Computed values

With DFT-r2SCAN, we obtain for the lithium gold gallium selenide LiAuGa₂Se₄ (I4̄, #82) a cell volume V (Z = 2) of 381.8 Å³.

Calculations on KCr₂OF₅ (P4/mmm, #123) with r²SCAN+U yield a unit cell volume of 116.4 Å³, a number of atoms in the cell of 9 and a volume per atom of 12.93 Å³.

Calculations on Pd₃Co₄Ru intermetallic (Cm, #8) with PET-OMat-S (machine-learned potential) yield a unit cell volume (Z = 2) of 208.8 Å³ and a volume per atom of 13.05 Å³.

With DFT-PBE, we obtain for pyrite-type NiAs₂ a unit cell volume (Z = 4) of 194.7 Å³ and a volume per atom of 16.23 Å³.

Calculations on antifluorite Ir₂P with PET-OMat-S (machine-learned potential) yield a unit cell volume of 174.7 Å³ and a number of formula units Z of 4.

With SevenNet-l3i5+D3(BJ) (machine-learned potential), we obtain for the lithium strontium arsenide LiSrAs (P4/nmm, #129) a unit-cell volume of 134.6 Å³ and a number of atoms in the cell of 6.

Calculations on the hafnium titanium chromium nitride HfTi₂Cr₂N₅ (R3m, #160) with SevenNet-l3i5 (machine-learned potential) yield a volume of the unit cell (hexagonal axes, 30 atoms) of 289.7 Å³.

With MACE-MPA-0 (machine-learned potential), we obtain for the copper manganese oxide Cu₆MnO₈ (Fm3̄m, #225) a volume of the unit cell of 596.7 Å³, a number of formula units Z of 4 and a volume per atom of 9.946 Å³.

With DFT-r2SCAN, we obtain for In₂GaP₂Sb (P1, #1) a volume of the unit cell (Z = 1) of 159.1 Å³ and a volume per atom of 26.52 Å³.

With DFT-PBEsol, we obtain for Ag₂CuAl intermetallic (P2/m, #10) a conventional cell volume of 119.1 Å³ and a number of formula units Z of 2.

Calculations on W (Im3̄m, #229) with DFT-PBE yield a volume of the unit cell (2 atoms) of 32.34 Å³.

Calculations on CrCl2 (P21/c) with r²SCAN+U yield a volume of the conventional unit cell of 140.8 Å³, a number of formula units Z of 2 and a volume per atom of 23.47 Å³.

With r²SCAN+rVV10, we obtain for the hafnium molybdenum iodide HfMoI₇ (C2/m, #12) a volume of the unit cell of 1371 Å³ and a number of atoms in the cell of 36.

Calculations on ZnGeAs2 (Pna21) with DFT-r2SCAN yield a unit cell volume (16 atoms) of 360.6 Å³.

Calculations on the indium gallium aluminum nitride InGa₄AlN₆ (P3m1, #156) with DFT-PBEsol yield a volume of the unit cell of 142.4 Å³ and a number of atoms in the cell of 12.

With DFT-r2SCAN, we obtain for Ac6UO12 (R-3) a unit cell volume (hexagonal axes) of 1045 Å³, a number of atoms in the cell of 57 and a volume per atom of 18.33 Å³.